* cubic Rh-Fe-Ga compound Rh₂FeGa [Fm-3m]: DFT (PBE) conventional cell volume (16 atoms) 219.7 Å³
* rhombohedral ordered Sn₀.₂₅Si₀.₇₅ [R3m]: GFN1-xTB (tight binding) conventional cell volume (hexagonal axes) 289.4 Å³, number of atoms in the cell 12
* monoclinic Ti-W-Al compound Ti₃W₉Al₄ [C2]: EAM (force field) conventional cell volume 546.2 Å³, number of formula units Z 2
* monoclinic Nb₂Pd₃Ni₃Li₄O₁₆ [C2/m]: r2SCAN+U conventional cell volume 588.6 Å³, number of formula units Z 2, volume per atom 10.51 Å³
* tetragonal Cu₂KSeS [I4mm]: r2SCAN meta-GGA conventional cell volume (Z = 2) 202.4 Å³, volume per atom 20.24 Å³
* Tb3CuSnS7 [P63]: r2SCAN meta-GGA conventional cell volume 515.3 Å³, number of atoms in the cell 24, volume per atom 21.47 Å³
* cubic NaHfReH₆ (sodium hafnium rhenium hydride) [F-43m]: r2SCAN+rVV10 conventional cell volume (Z = 4) 301.3 Å³
* CuZn2InSe4 [I-42m]: PET-MAD-S 1.6+D3(BJ) (machine-learned potential) conventional cell volume (Z = 2) 371.8 Å³, volume per atom 23.23 Å³
* monoclinic Ni-Sn compound Ni₃Sn₄ [C2/m]: DFT (PBEsol) conventional cell volume 244.6 Å³, number of atoms in the cell 14, volume per atom 17.47 Å³
* Ra2AcRuO6 [R-3]: r2SCAN meta-GGA conventional cell volume (hexagonal axes) 504.6 Å³, number of formula units Z 3
* Cu2ZnI3Cl [Cm]: DFT (PBEsol) conventional cell volume (14 atoms) 388.7 Å³
* monoclinic AuCs₃BrF [P2₁/m]: r2SCAN+rVV10 conventional cell volume 535.3 Å³, number of formula units Z 2
* tetragonal Ca-Ir-Ga compound CaIrGa₃ [I4mm]: PET-OMat-S (machine-learned potential) conventional cell volume 200.2 Å³, number of atoms in the cell 10
* rhombohedral PbZnS₂ (lead zinc sulfide) [R-3m]: PET-OMat-S (machine-learned potential) conventional cell volume (hexagonal axes, 12 atoms) 257.1 Å³
* rhombohedral SnCuAsSe [R3m]: DFT-LDA conventional cell volume (hexagonal axes, Z = 3) 279.0 Å³, volume per atom 23.25 Å³
* orthorhombic Mn₂FeCl₆ (manganese iron chloride) [Pnnm]: r2SCAN meta-GGA conventional cell volume (18 atoms) 388.1 Å³, volume per atom 21.56 Å³